Computed values

HSE gives tetragonal Li₄UO₅ (space group I4/m) a calculated smallest direct gap of 4.10 eV.
SCC-DFTB (tight binding) gives hexagonal diamond Si (space group P6₃/mmc) ((0001)-plane biaxial strain: +3%, cell clamped out of plane) a calculated lowest direct bandgap of 0.708 eV. In experiments on unstrained Si (Fd-3m), the smallest direct gap is 3.48 eV.
DFT-LDA gives B2 RuGa an average DOS within approximately ±0.2 eV of the Fermi level of 0.845 states/eV per atom and a Fermi velocity averaged over the Fermi surface of 5.038 10⁵ m/s.
r²SCAN predicts that hexagonal LiRaAl₄O₆N (space group P6₃mc) has a calculated band-gap energy of 5.45 eV.
HSE gives orthorhombic La₂SeS₂ (space group Pnma) a calculated smallest direct gap of 1.47 eV, a mass density of 5.39 g/cm³ and an energy above the convex hull of competing phases of -8 meV/atom.
GGA-PBEsol predicts that tetragonal K₂CaF₄ (space group I4/mmm) has a softest optical mode frequency at q = 0 (negative if unstable) of -50.81 cm-1, a direction-averaged optical dielectric constant of 2.015, a static refractive index n(0) averaged over directions of 1.419 and a signed birefringence (nε − nω) of 0.008.
r²SCAN predicts that cubic AuIn₂ (space group Fm3̄m) (under biaxial strain of +2% in the (111) plane) (remark: doubtful) has a ΔE vs. the undeformed cell of 5.118 meV/atom.
r2SCAN+rVV10 gives tetragonal La₂O₂Cl (space group I4/mmm) a mass density of 5.14 g/cm³, an energy above the convex hull of competing phases of 40 meV/atom and a cohesive energy of the solid of 6.46 eV atom⁻¹.
GGA-PBE gives orthorhombic LuTa₃B₅ (space group Cmcm) a V/N of 11.2 Å^3/atom.
r²SCAN predicts that RuSbAs (space group P21/c) has a net magnetization of 0.00 μB per atom.
PBEsol+U+V (U and V by linear response) predicts that rhombohedral VCO₃ (space group R3̄c) (element: V) has a DFT+U+V bandgap Eg (PBEsol functional) of 4.19 eV.
r²SCAN gives cubic Ba₂BiInO₆ (space group Fm3̄m) a V/N of 15.2 Å^3/atom.
r²SCAN gives M′-SmTaO₄ a formation enthalpy of -3.54 eV atom⁻¹.
r²SCAN predicts that triclinic LiMg₃Mn₂Te₆ (space group P1) has a net magnetization of 0.75 μB per atom.
vdW-DF-cx predicts that tetragonal Bi₂OSe₂ (space group P4/nmm) has a mass density of 8.26 g/cm³ and an energy above the convex hull of competing phases of 39 meV/atom.
r2SCAN+rVV10 predicts that trigonal Mg₂CdSb₂ (space group P3m1) has a B0 of 48 GPa.
GGA-PBE gives the (001) surface of GeSi3 (space group Cmcm) (3.9 Å film, hydrogen-capped) a nucleus-to-nucleus film thickness excluding hydrogen atoms of 1.976 Å and a d_min (non-H atoms only) of 2.353 Å.
GGA-PBEsol predicts that Ta3V3C2N (space group P3) (on the lattice of Ta3Nb3C2N) has an average DOS within approximately ±0.2 eV of the Fermi level of 0.510 states/eV per atom.
GGA-PBEsol predicts that chalcopyrite CuAlTe₂ (remark: doubtful: differences from other cells or methods may come from unequal k-meshes, smearings or other settings) has a linear CTE α_avg (300 K) of 6.812 ppm/K and a Grüneisen coefficient at a temperature of 300 K of 0.811. In the lab, it shows a linear thermal expansion coefficient of 9.13 10⁻⁶/K (chalcopyrite, powder, 298 K, average over directions, (2a+c)/3, X-ray diffraction).
an optimally tuned hybrid (PBE-based, with a spin-orbit correction) predicts that orthorhombic Cs₂ZnBrCl₃ (space group Pnma) has a calculated difference between the minimum direct gap and the fundamental gap with the optimally tuned hybrid functional of 0.00 eV.
GGA-PBEsol gives cubic RuPdAl₂ (space group Fm3̄m) a formation enthalpy of -0.80 eV atom⁻¹.
r2SCAN+U+rVV10 gives monoclinic Rb₂MnVBr₆ (space group P2₁/c) an effective mass of electrons of 0.86 m0.
r²SCAN predicts that tetragonal Pd₂Cd₂In (space group P4/mbm) has a V/N of 19.0 Å^3/atom.
r²SCAN gives cubic RbVF₆ (space group Fm3̄m) a mass density of 2.14 g/cm³, an energy above the convex hull of competing phases of 39 meV/atom and a cohesive energy of the solid of 4.40 eV atom⁻¹.
r²SCAN gives hexagonal CaNiZn (space group P6₃/mmc) a net magnetization of 0.00 μB per atom.
r²SCAN gives orthorhombic BaSi₅PN₉ (space group Pmn2₁) a net magnetization of 0.00 μB per atom.
r2SCAN with spin-orbit coupling gives Pt4Se3Br2 (space group I-4m2) a r2SCAN spin splitting at the conduction band minimum of 10 meV, a fraction of the valence-band-edge spin texture along a single axis (r2SCAN) of 76 %, a r²SCAN spin-splitting energy ΔE at the VBM of 9 meV, a linear-in-k spin-splitting parameter of the valence band edge from r²SCAN of 0.28 eV Å and a r2SCAN VBM valley splitting of 0.000 meV.
GGA-PBEsol gives tetragonal Al₃BN₂P₂ (space group P4̄m2) (ε_[001] = +1.6%, uniaxial) a B0 of 149 GPa.
r²SCAN gives rock-salt ZrC ((001)-plane biaxial strain: +3%, cell clamped out of plane) (remark: without LO-TO splitting) a maximum zone-center phonon frequency (no LO-TO splitting) of 406 cm-1. When unstrained ZrC (Fm-3m) is measured, the zone-centre TO phonon is 13 THz, or 434 cm⁻¹ (zone-centre optical mode, TO and LO not distinguished).
r²SCAN gives tetragonal LaNiSn₃ (space group I4mm) a mass density of 7.64 g/cm³, a cohesive energy of the solid of 4.20 eV atom⁻¹ and a DOS at the Fermi level of 0.27 per eV per atom.
r²SCAN gives monoclinic Sr₃Ca₂SnS₆ (space group C2/m) a net magnetization of 0.00 μB per atom.
r²SCAN gives orthorhombic YbReB₄ (space group Cmmm) a shear modulus of 198.3 GPa and a modulus of elasticity in tension of 460 GPa.